formula, symmetry, method, result
Pb3Zn3SeTe5, P2/m, PET-OMAD-S (machine-learned potential), cell volume V (Z = 1) 323.4 Å³; volume per atom 26.95 Å³
Sn2S3Se, C2/m, DFT-LDA, cell volume V (24 atoms) 548.9 Å³; volume per atom 22.87 Å³
La2Zn5In, "Cmcm, No. 63", r2SCAN meta-GGA, cell volume V 694.7 Å³; number of atoms in the cell 32; volume per atom 21.71 Å³
Au4Cu3Zn, "I4/mmm, No. 139", MS-B86bl, cell volume V (Z = 2) 232.9 Å³
Au4CoIn2Sn, "Pmm2, No. 25", r2SCAN meta-GGA, cell volume V (Z = 1) 157.9 Å³; volume per atom 19.74 Å³
LaMnHfO5, "P4/nmm, No. 129", r2SCAN+U, cell volume V (16 atoms) 244.2 Å³; volume per atom 15.26 Å³
NiZr2O5, P21/c, r2SCAN+U, cell volume V 712.3 Å³; number of atoms in the cell 64
Ca2Bi3, "C2/m, No. 12", DFT (PBEsol), cell volume V (Z = 2) 313.2 Å³